Computed values

Compound & Symmetry & Case & Method & Remark & Result & experiment \\
\hline
Ag$_2$CdSnSe$_4$ & I$\bar{4}$2m, no. 121 & hole carriers & HSE06 with spin–orbit coupling & - & maximum S²σ/τ at 300 K 9.7 ×10¹⁰ W/(m K² s); maximum S²σ/τ at 600 K 35 ×10¹⁰ W/(m K² s); maximum S²σ/τ at 900 K 60 ×10¹⁰ W/(m K² s) & - \\
C$_2$H$_8$MnN$_2$O$_4$Te$_2$ & P2$_1$/c, no. 14 & under 8 GPa & N12 & doubtful & CBM effective mass 0.68 m0 & - \\
HfNiCuAl & P$\bar{6}$m2, no. 187 & - & r²SCAN & - & product of resistivity and electron mean free path along the least favourable axis 29.9 ×10⁻¹⁶ Ω m² & - \\
YSc$_4$S$_4$ & C2/m, no. 12 & - & r²SCAN & - & yttrium 4d occupation number per atom 2.4; scandium 3d occupation number per atom 2.0; normalized first moment of the occupied Sc 3d projected density of states about E$_F$ -2.77 eV; sulfur 3p occupation number per atom 4.7; normalized first moment of the occupied S 3p projected density of states about E$_F$ -5.63 eV & - \\
YRhNiB$_2$C & I$\bar{4}$m2, no. 119 & - & MACE-MPA-0 (machine-learned potential) & - & formation energy from the elements -0.61 eV/atom & - \\
MnFe$_3$CoNi & P4mm, no. 99 & (110) surface plane, 3.5-Å-thick slab & HSE06 & - & N(E) within ~0.2 eV of E$_F$ 0.297 states/eV per atom; highest spin moment of any atom 4.100 μ_B & - \\
AgInGeTe4 & I-4 & interstitial H & r²SCAN+rVV10 with HSE06 band edges & - & zero-phonon transition energy for electron capture by the q = 0 defect 0.92 eV; lattice relaxation energy for electron capture by the 0 charge state 0.61 eV & - \\
ethenetetracarbonitrile & P2$_1$/c, no. 14 & - & MS0 & - & calculated smallest direct gap 2.454 eV & - \\
amorphous La50Sr50 oxide & - & - & r²SCAN+rVV10 & a learned potential made the glass & mean Born effective charge of lanthanum 3.82 e; mean Born effective charge of oxygen -2.49 e; mean Born effective charge of strontium 2.40 e & - \\
RbPb$_2$YF$_8$ & Pmmm, no. 47 & - & r²SCAN & - & density of states effective mass for electrons 0.58 m0; effective DOS N$_c$ (T = 300 K) 1.1e+19 per cm³; E$_{CB2}$ − E$_{CB1}$ 0.66 eV; hole effective mass 2.4 m0; DOS effective mass m*$_{DOS}$ (holes) 2.5 m0; N$_v$ at 300 K 9.7e+19 per cm³ & - \\
Ta4GeSn3 & Cm & - & PBEsol & - & min. optical phonon freq. at Γ (imag. as negative) 55.91 cm-1 & - \\
TiAl in contact with Si(110) & - & - & r²SCAN with HSE06 band edges & this method failed its lab check & electron Schottky barrier 0.28 eV; hole Schottky barrier 0.84 eV & - \\
thallium indium sulfide & R$\bar{3}$m, no. 166 & - & r²SCAN with spin–orbit coupling & The undoped crystal's own electrons and holes change the coefficient by 10 μV/K or more up to 10¹⁸ per cm³ at 900 K, and the second set's often at heavier doping and lower temperature too. Those values hang on the gap, and on giving electrons and holes the same relaxation time. r2SCAN usually makes a gap too narrow. HSE06 gives these bands a gap of 1.21 eV & intrinsic Seebeck coefficient at 600 K with DOS scattering -79 μV/K; intrinsic Seebeck coefficient at 900 K with DOS scattering 0 μV/K & - \\
strontium orthogermanate & I4/mmm, no. 139 & - & r²SCAN & - & phonon cut-off frequency ν$_{max}$ 756 cm-1; highest long-wavelength LO phonon frequency ω$_{LO}$ 682 cm-1; average phonon frequency 315 cm-1; Debye temperature from the first moment of the phonon density of states 604 K; width of the widest forbidden frequency range between phonon bands 0 cm-1; zero-point energy (ZPE) 58.5 meV atom⁻¹ & - \\
zirconium oxide & P2$_1$/c, no. 14 & interstitial Pd (Pd$_\text{i}$) diffusion, monoclinic, neutral & r²SCAN & - & migration barrier within the (1 0 0) plane 2.36 eV; upper bound to the energy barrier for migration in three dimensions 2.60 eV & - \\
CeRhGe & Pnma & - & r²SCAN & - & total magnetic moment per atom 0.32 Bohr magnetons per atom & - \\
C36 TaZn2 & P63/mmc & - & r²SCAN & - & DOS at E$_F$ 0.30 per eV per atom & - \\
Ba2YTaO6 & Fm-3m & O vacancy & r²SCAN with HSE06 band edges & further charges may be stable; The perfect crystal gains by a distortion that a defect or a carrier set off in another calculation, so it is probably unstable at 0 K, and these numbers are for the undistorted form & double donor level (+1/+2) above E$_v$ 3.34 eV; double donor level (+1/+2) below E$_c$ 1.63 eV; donor level (0/+1) above E$_v$ 4.19 eV; donor ionization energy (0/+1) 0.77 eV & - \\
rutile magnesium difluoride & - & - & r²SCAN shifted to the HSE06 gap & - & real part of the refractive index at 589 nm with the electric field perpendicular to c 1.37; index of refraction for c-polarized light (589 nm) 1.39 & refractive index 1.3836 (sellaite, single crystal, at 404.66 nm, in the basal plane, 292.65 K), refractive index 1.3904 (at 546 nm, along c, 293 K) \\
La2PtGe6 & C2/m & - & r²SCAN & - & La 5d projected DOS at the Fermi level (states/eV per La atom) 0.44; La 4f projected DOS at the Fermi level (states/eV per La atom) 0.046; Pt 5d projected DOS at the Fermi level (states/eV per Pt atom) 0.19; Ge 4s projected DOS at the Fermi level (states/eV per Ge atom) 0.016; Ge 4p projected DOS at the Fermi level (states/eV per Ge atom) 0.11 & - \\
LaTiTaIr$_2$ & I$\bar{4}$m2, no. 119 & - & r²SCAN & - & unscreened Drude ħω_p 3.96 eV; unscreened plasma energy (minimum over polarisation directions) 2.90 eV; lowest-energy plasmon 13.11 eV; opaque-surface solar absorptance α$_{sol}$ 46 %; visible light transmittance of a 10 nm film 24 %; spectral width of the hyperbolic regime 0.00 eV & - \\
YAuSn & P6$_3$mc, no. 186 & free carriers (electrons) & r²SCAN with spin–orbit coupling & The undoped crystal's own electrons and holes change the coefficient by 10 μV/K or more up to 10²¹ per cm³ at 300 K, up to 10²¹ at 600 K and up to 10²¹ at 900 K, and the second set's often at heavier doping and lower temperature too. Those values hang on the overlap, and on giving electrons and holes the same relaxation time. r2SCAN can close a real gap. HSE06 gives these bands no gap & thermopower at 900 K for a doping level of 1e+18 cm⁻³ -19 μV/K; thermopower at 900 K for a doping level of 1e+19 cm⁻³ -19 μV/K; thermopower at 900 K for a doping level of 1e+20 cm⁻³ -26 μV/K; thermopower at 900 K for a doping level of 1e+21 cm⁻³ -59 μV/K & - \\
La$_2$Pd$_4$Au$_2$Ge & I4/mmm, no. 139 & - & r²SCAN & - & reflectivity at 450 nm 45 %; reflectivity at 550 nm 47 %; reflectivity at 633 nm 58 %; reflectivity at 650 nm 59 % & - \\
triclinic CuWO4 & P-1 & - & r²SCAN+U & without scattering by spins & r2SCAN+U phonon thermal conductivity in the a direction at 300 K from Boltzmann transport theory 5.46 W m-1 K-1; lattice thermal conductivity along the b axis at 300 K (BTE, r2SCAN+U) 8.43 W m-1 K-1; r²SCAN+U Boltzmann transport lattice thermal conductivity κ$_{lat}$ along [001] at 300 K 4.71 W m-1 K-1; lattice thermal conductivity along the most conductive direction at 300 K (BTE, r2SCAN+U) 9.30 W m-1 K-1; average lattice thermal conductivity of the isotopically pure crystal at 300 K (BTE, r2SCAN+U) 6.46 W m-1 K-1 & - \\
amorphous Hf74Al19Si7 oxide & - & - & r²SCAN+rVV10 & a learned potential made the glass & mass per unit volume 8.18 g/cm³ & - \\
Cu$_2$ZrS$_3$ & C2/m, no. 12 & - & r²SCAN & - & volume per atom 18.8 Å^3/atom & - \\
RbNaZrCl$_6$ & P$\bar{3}$1c, no. 163 & - & r²SCAN+rVV10 & - & in-plane (ab) hole effective mass 26 m0; c-axis hole mass m$_h$,c 24 m0 & - \\
Ba$_5$Sb$_3$O & I4/mcm, no. 140 & - & r²SCAN+rVV10 & - & barium 5p occupation number per atom 5.9; band center ε_5p − E$_{VBM}$ of occupied Ba states -13.49 eV; antimony 5s occupation number per atom 1.8; band center ε_5s − E$_{VBM}$ of occupied Sb states -8.14 eV; antimony 5p occupation number per atom 4.7; band center ε_5p − E$_{VBM}$ of occupied Sb states -1.29 eV & - \\
TcIr & P-6m2 & - & r²SCAN & - & DOS at E$_F$ 0.71 per eV per atom & - \\
GeVO$_4$ & Cmmm, no. 65 & - & r²SCAN+U & - & main component V$_{zz}$ of the EFG tensor at Ge 3.70 ×10²¹ V/m²; η of the EFG at Ge 0.78; Ge quadrupolar coupling magnitude 17.5 MHz; position of the highest-frequency peak in the germanium NQR spectrum 2.77 MHz; main component V$_{zz}$ of the EFG tensor at V 9.39 ×10²¹ V/m²; η of the EFG at V 0.04 & - \\
Sc$_4$NS$_3$ & Cmmm, no. 65 & spin-orbit: if heavy & r²SCAN with the coupling to phonons & - & Sommerfeld coefficient γ (r2SCAN, SOC-corrected where applicable) 9.61 mJ/(mol K²) & - \\
Ag2TlSe2 & I4/mmm & - & AM05 & - & N(E) within ~0.2 eV of E$_F$ 0.693 states/eV per atom & - \\